DFT results

Formula	Symmetry	Case	Method	Remark	Result	experimental value
Ca2In3	Fdd2	-	r²SCAN	-	plasma energy ħω_p 3.18 eV; √⟨v_F²⟩ 5.28 ×10⁵ m/s; ρλ 27.8 ×10⁻¹⁶ Ω m²; minimum unscreened plasma frequency 2.82 eV; largest intraband plasma frequency 3.71 eV; ρ × λ (best axis) 22.8 ×10⁻¹⁶ Ω m²	-
α-Mg2V2O7	P21/c	temp. 300 K	r²SCAN	-	third-order force as a percentage of the second-order force for classical thermal displacements 15; percent 4-phonon contribution to τ⁻¹ of heat-carrying phonons 4; Wigner coherence term as a percentage of total κ_L 9	-
CdCu	P4/mmm	-	HISS+SOC	-	frequency of the lowest Γ-point optical mode (negative values denote imaginary frequencies) 159.5 cm⁻¹	-
CaSnO3	R-3	-	r²SCAN	-	Ca root mean square displacement (1D RMSD) at 0 K 0.046 Å; Sn root mean square displacement (1D RMSD) at 0 K 0.031 Å; O root mean square displacement (1D RMSD) at 0 K 0.055 Å	-
Ag2In2Te3Se	C2	-	r2SCAN + spin-orbit coupling	-	spin-orbit split-off energy 0.54 eV; spin splitting of the valence band 6 meV; k-linear spin-splitting coefficient of the valence band 0.52 eV Å; spin splitting of the conduction band 7 meV; conduction band spin splitting parameter α_c 0.69 eV Å	-
Na2S2O6·2H2O	Pnma	-	r²SCAN	-	energy above the hull (EAH) 29 meV per atom; atomisation energy per atom 3.97 eV atom⁻¹; crystal density 2.22 g cm⁻³	density 2.189 g/cm³
La2YSnN	P4/mmm	-	PBEsol	without LO-TO splitting	highest optical phonon frequency at Γ 365 cm⁻¹	-
FeTeBr7	P1	-	r2SCAN+U+rVV10	-	magnetic moment 0.00 μB/atom	-
LaIr2In5	Immm	-	r²SCAN	-	plasma energy ħω_p 4.27 eV; √⟨v_F²⟩ 5.89 ×10⁵ m/s; ρλ 17.2 ×10⁻¹⁶ Ω m²; minimum unscreened plasma frequency 3.79 eV; largest intraband plasma frequency 4.55 eV; ρ × λ (best axis) 15.5 ×10⁻¹⁶ Ω m²	-
La8AuSn2	C2/m	-	r²SCAN	-	mean La Bader volume 30.7 Å^3; mean Au Bader volume 37.5 Å^3; mean Sn Bader volume 41.5 Å^3	-
NaLuPo2	R-3m	-	optPBE-vdW	-	effective mass of electrons 0.46 m₀	-
HHgOF	Pnma	-	AM05	-	frequency of the lowest Γ-point optical mode (negative values denote imaginary frequencies) 22.95 cm⁻¹	-
B2 CoAl	-	-	r2SCANh	-	spin magnetic moment μ_S on the cobalt atom 1.11 Bohr magnetons	-
Y2Pt4Al5	Fmmm	-	r²SCAN	-	shear modulus 64.8 GPa; modulus of elasticity in tension 168 GPa; Poisson's ratio 0.29; crystal density 9.07 g cm⁻³; bulk modulus 135 GPa; A^U 0.11	-
BaScRhO6	P312	-	revTPSS	doubtful: it includes the strain energy of another functional's geometry	formation enthalpy -1.69 eV atom⁻¹	-
Mg3Zn2Se2Te3	Imm2	-	r²SCAN	-	volume per atom 28.8 Å³/atom	-
Zn2Si2As3Sb	C2	-	PBEsol	-	frequency of the lowest Γ-point optical mode (negative values denote imaginary frequencies) 65.42 cm⁻¹	-
ScAgSn	P63mc	-	r²SCAN	-	ρλ along the worst axis 114 ×10⁻¹⁶ Ω m²	-
monolayer Bi2Te3 on PtTe2	-	-	r2SCAN+rVV10 with HSE06 band edges	this method failed a lab check: a barrier's change between two contacts, against spectra	p-SBH 1.21 eV	-
Sr3MgPtO6	R-3c	Mg antisite on the Pt site, optimal growth conditions for forming the defect	r2SCAN with HSE06 band edges	further charges may be stable	defect formation energy at the valence band maximum (q = 0) 2.91 eV; defect formation energy at the valence band maximum (q = -1) 3.21 eV; defect formation energy at the valence band maximum (q = -2) 4.34 eV	-
Ca2Rh3Zn	R-3m	-	r²SCAN	-	cell parameter a 5.432 Å; unit-cell parameter c 12.42 Å; crystal density 7.131 g cm⁻³; mean nearest-neighbour distance 2.739 Å	-
amorphous Si63Y25Al12 oxynitride with 23% N	-	-	r2SCAN+rVV10	a learned potential made the glass; this method failed its lab check; its conductivities tend to be low	diffuson thermal conductivity (Allen-Feldman) at room temperature 0.884 W m⁻¹ K⁻¹; thermal diffusivity α at room temperature 0.423 mm²/s	-
Tl2InPuBr8	P2/m	-	r2SCAN+rVV10	-	energy above the hull (EAH) 94 meV per atom; atomisation energy per atom 3.14 eV atom⁻¹; crystal density 5.49 g cm⁻³; formation enthalpy with spin-orbit coupling -1.195 eV atom⁻¹	-
TiGeO4	I-4m2	+2.4% biaxial strain parallel to (001)	PET-OMAD-S+D3(BJ) (machine-learned potential)	-	elastic strain energy 10.77 meV per atom; mean in-plane normal stress in the tension-positive convention 6.468 GPa	-
La4Zn2Al	R-3m	-	r²SCAN	-	magnetic moment 0.00 μB/atom	-
Gd2(C3H2O6)3·6H2O(0001)	R32	terminated by 3 H over 3 H and 3 O, from the bulk band edges	HSE06	-	CBM depth below vacuum 1.57 eV	-
K3Pb2Cl8	P-1	-	r2SCAN+rVV10	-	band gap pressure coefficient -61.9 meV/GPa; theoretical hydrostatic deformation potential of the gap (dE_g/dlnV) 0.47 eV; theoretical V(∂E_g^dir/∂V) 0.02 eV; d ln μ/d ln V of the magnetic moment μ 0.10; bulk modulus 7.5 GPa	-
Mg2Pb2P3As	C2	-	MN15-L	-	directionally averaged hole effective mass (harmonic mean) 0.245 m₀	-
Zn2GeO4	R-3	-	rev-vdW-DF2	-	formation enthalpy -1.66 eV atom⁻¹	-
half-Heusler ZrNiSn	F-43m	-	r2SCAN+rVV10 with independent particles and HSE06's gap	-	polarization anisotropy of the absorption onset 0.00 eV; high-frequency dielectric constant ε_∞ in the independent-particle approximation 19.16; optical absorption coefficient α at 589 nm 48.21 per μm	-
Ni4Mg2In5Sn	P-42m	-	HSE06	-	DOS near E_F (about ±0.4 eV) 0.382 states/eV per atom; largest normal-mode wavenumber at the simulation cell's Brillouin-zone center 236.3 cm⁻¹; Ni4Mg3In5–Ni4In5Sn3 mixing energy (P-43m endmembers as reference) -3.366 meV per atom	-
Co5Pt	P4/mmm	-	r²SCAN	-	R(450 nm) 62 %; R(550 nm) 63 %; R(633 nm) 63 %; R(650 nm) 65 %	-